First-principles data

compound, symmetry, functional, result
In(OH)3, R-3, r2SCAN+rVV10, "unit cell volume (hexagonal axes, Z = 12) 751.8 Å³; volume per atom 8.950 Å³"
Li2HgSnTeSe3, Cm, PET-OMat-S (machine-learned potential), unit cell volume (Z = 2) 457.4 Å³; volume per atom 28.59 Å³
spinel CdFe2O4, Fd-3m, r²SCAN, unit cell volume 660.8 Å³; number of atoms in the cell 56; volume per atom 11.80 Å³
Nb3B4, "Immm, no. 71", HSE12s, unit cell volume (14 atoms) 143.9 Å³
GaAl2N3, "Imm2, no. 44", r²SCAN, unit cell volume 128.8 Å³; number of formula units Z 2
BiScO2S, "P4mm, no. 99", SevenNet-l3i5 (machine-learned potential), unit cell volume (5 atoms) 90.32 Å³
rubidium hexafluorobromate, "R-3m, no. 166", r²SCAN, unit cell volume (hexagonal axes) 397.9 Å³; number of formula units Z 3
HZO, "Pmma, no. 51", PBE0, unit cell volume 169.7 Å³; number of atoms in the cell 12